Compound  Space group  Functional  Result
LaZnAsSe  R-3m  r2SCAN+rVV10 shifted to the HSE06 gap  refractive index perpendicular to the c axis at 589 nm 3.62; nc(589 nm) 3.35
Al₂ZnTe₂Se₂  #5  r2SCAN+rVV10 shifted to the HSE06 gap  RI at 589 nm (along b) 2.74; principal refractive index at 589 nm (8° from a) 2.75; index of refraction at 589 nm almost perpendicular to the ab-plane 2.78
MgN₂H₆Br₂  #62  r2SCAN+rVV10 shifted to the HSE06 gap  refractive index na at 589 nm 1.71; RI at 589 nm (along b) 1.73; nc(589 nm) 1.71
K3AcU2Te6  C2/m  r2SCAN+rVV10 shifted to the HSE06 gap  RI at 589 nm (along b) 2.29; principal refractive index at 589 nm (3° from a) 2.31; index of refraction at 589 nm almost perpendicular to the ab-plane 2.32
FeV₂P₃O₁₂  #2  r2SCAN+U shifted to the HSE06 gap  principal index of refraction at λ = 589 nm with vibration direction 24° from c 0.78; principal refractive index at 589 nm (45° from a) 1.43; principal refractive index at 589 nm (50° from b) 1.67
MnBC₅O₅Cl₂  #43  r2SCAN+U+rVV10 shifted to the HSE06 gap  refractive index na at 589 nm 1.81; RI at 589 nm (along b) 1.90; nc(589 nm) 1.82
TiGd₂O₅  #62  r2SCAN shifted to the HSE06 gap  refractive index na at 589 nm 2.09; RI at 589 nm (along b) 2.14; nc(589 nm) 2.11
TiAgLi₂F₈  #65  r2SCAN shifted to the HSE06 gap  refractive index na at 589 nm 2.01; RI at 589 nm (along b) 1.55; nc(589 nm) 1.67
TiInCu₃Se₄  #11  r2SCAN shifted to the HSE06 gap  index of refraction at 589 nm almost perpendicular to the ab-plane 3.35; RI at 589 nm (along b) 3.38; principal refractive index at 589 nm (3° from a) 3.73
Zn₄(C₂O₄)(PO₄)₂·2H₂O  #14  r2SCAN+rVV10 shifted to the HSE06 gap  principal refractive index at 589 nm (8° from a) 1.65; RI at 589 nm (along b) 1.66; index of refraction at 589 nm almost perpendicular to the ab-plane 1.73
AuYBaSe₃  #11  r2SCAN+rVV10 shifted to the HSE06 gap  RI at 589 nm (along b) 2.86; index of refraction at 589 nm almost perpendicular to the ab-plane 2.90; principal refractive index at 589 nm (3° from a) 3.10
CsNaV2O6  C2/c  r2SCAN shifted to the HSE06 gap  principal index of refraction at λ = 589 nm with vibration direction 12° from c 1.78; RI at 589 nm (along b) 1.86; principal refractive index at 589 nm (26° from a) 1.89
C₇H₈N₄  #18  r2SCAN+rVV10 shifted to the HSE06 gap  refractive index na at 589 nm 1.76; RI at 589 nm (along b) 1.86; nc(589 nm) 1.65
AgLiBr₂  #156  r2SCAN+rVV10 shifted to the HSE06 gap  refractive index perpendicular to the c axis at 589 nm 1.85; nc(589 nm) 1.88
PdMgBi₂O₆  #14  r2SCAN shifted to the HSE06 gap  index of refraction at 589 nm almost perpendicular to the ab-plane 2.83; RI at 589 nm (along b) 2.85; principal refractive index at 589 nm (4° from a) 3.16
La₅KC₂Cl₁₀  #14  r2SCAN+rVV10 shifted to the HSE06 gap  principal index of refraction at λ = 589 nm with vibration direction 56° from c 2.13; principal refractive index at 589 nm (27° from a) 2.14; RI at 589 nm (along b) 2.49
ZrTl₂I₄Cl₂  #12  r2SCAN+rVV10 shifted to the HSE06 gap  principal refractive index at 589 nm (29° from a) 2.40; RI at 589 nm (along b) 2.54; principal index of refraction at λ = 589 nm with vibration direction 11° from c 2.56
C₁₆H₂₄Br₂O₈  #2  r2SCAN+rVV10 shifted to the HSE06 gap  principal refractive index at 589 nm (38° from b) 1.60; principal refractive index at 589 nm (42° from a) 1.72; principal index of refraction at λ = 589 nm with vibration direction 19° from c 1.80
C₁₆H₁₅ClN₂OS  #2  r2SCAN+rVV10 shifted to the HSE06 gap  principal refractive index at 589 nm (40° from b) 1.67; principal index of refraction at λ = 589 nm with vibration direction 27° from c 1.94; principal refractive index at 589 nm (53° from b) 1.97
InTlK₂Se₄  #82  r2SCAN+rVV10 shifted to the HSE06 gap  refractive index perpendicular to the c axis at 589 nm 2.79; nc(589 nm) 2.55
C₄H₆O₃  #14  r2SCAN+rVV10 shifted to the HSE06 gap  index of refraction at 589 nm almost perpendicular to the ab-plane 1.52; principal refractive index at 589 nm (3° from a) 1.64; RI at 589 nm (along b) 1.65
Rb2CdThS4  P2/m  r2SCAN+rVV10 shifted to the HSE06 gap  RI (λ = 589 nm, ⊥ ab plane) 2.24; refractive index na at 589 nm 2.36; RI at 589 nm (along b) 2.39
IrTl₂LiCl₆  #164  r2SCAN+rVV10 shifted to the HSE06 gap  refractive index perpendicular to the c axis at 589 nm 2.11; nc(589 nm) 2.07
CoLiK₂Cl₆  #164  r2SCAN+U+rVV10 shifted to the HSE06 gap  refractive index perpendicular to the c axis at 589 nm 1.88; nc(589 nm) 1.87
KNpH2F8  P-1  r2SCAN+rVV10 shifted to the HSE06 gap  principal refractive index at 589 nm (39° from a) 1.46; principal refractive index at 589 nm (40° from b) 1.51; principal index of refraction at λ = 589 nm with vibration direction 43° from c 1.54
PaCuPb₂S₅  #36  r2SCAN shifted to the HSE06 gap with spin–orbit coupling  refractive index na at 589 nm 3.64; RI at 589 nm (along b) 3.48; nc(589 nm) 3.23
CsCN₇  #19  r2SCAN shifted to the HSE06 gap  refractive index na at 589 nm 1.66; RI at 589 nm (along b) 1.86; nc(589 nm) 1.80
K2Pu3O8(SeO3)2  P-1  r2SCAN shifted to the HSE06 gap  principal index of refraction at λ = 589 nm with vibration direction 6° from c 1.92; principal refractive index at 589 nm (41° from b) 2.00; principal refractive index at 589 nm (22° from a) 2.07
ZrCdK₂Se₄  #10  r2SCAN+rVV10 shifted to the HSE06 gap  index of refraction at 589 nm almost perpendicular to the ab-plane 2.65; RI at 589 nm (along b) 3.22; principal refractive index at 589 nm (3° from a) 3.41
Mn₅MgO₇F  #160  r2SCAN+U shifted to the HSE06 gap  refractive index perpendicular to the c axis at 589 nm 2.26; nc(589 nm) 2.14
MnNaFr₂H₆  #164  r2SCAN shifted to the HSE06 gap  refractive index perpendicular to the c axis at 589 nm 1.79; nc(589 nm) 1.76
La₂(C₃H₂O₆)₃·6H₂O  #155  r2SCAN+rVV10 shifted to the HSE06 gap  refractive index perpendicular to the c axis at 589 nm 1.57; nc(589 nm) 1.53